AgCuAl2S4 (I-42m, #121)
functional: r²SCAN
NLO coefficient d_powder: 4.48 pm/V
largest second-harmonic generation d coefficient for all-parallel polarisations: 6.12 pm/V
Miller's ratio: 0.045 pm/V

TlIO3 (thallium(I) iodate) (R3m, #160)
functional: r²SCAN
NLO coefficient d_powder: 6.03 pm/V
largest second-harmonic generation d coefficient for all-parallel polarisations: 7.88 pm/V
Miller's ratio: 0.172 pm/V

stannite copper cadmium germanium sulfide
functional: r²SCAN
NLO coefficient d_powder: 41.3 pm/V
largest second-harmonic generation d coefficient for all-parallel polarisations: 56.4 pm/V
Miller's ratio: 0.113 pm/V

Sr2Ta2O7 (Cmc21)
functional: r²SCAN
NLO coefficient d_powder: 0.61 pm/V
largest second-harmonic generation d coefficient for all-parallel polarisations: 0.96 pm/V
Miller's ratio: 0.020 pm/V

MgBeS2 (I-42d, #122)
functional: r²SCAN
NLO coefficient d_powder: 1.65 pm/V
largest second-harmonic generation d coefficient for all-parallel polarisations: 2.25 pm/V
Miller's ratio: 0.043 pm/V

Sr3Ca3As4P2 (P-62m, #189)
functional: r²SCAN
NLO coefficient d_powder: 3.12 pm/V
largest second-harmonic generation d coefficient for all-parallel polarisations: 4.52 pm/V
Miller's ratio: 0.012 pm/V

SrAg2F8 (I422)
functional: r²SCAN
NLO coefficient d_powder: 0.00 pm/V
largest second-harmonic generation d coefficient for all-parallel polarisations: 0.00 pm/V

CaAu2GeSe2S2 (C2, #5)
functional: r²SCAN
NLO coefficient d_powder: 12.4 pm/V
largest second-harmonic generation d coefficient for all-parallel polarisations: 20.8 pm/V
Miller's ratio: 0.067 pm/V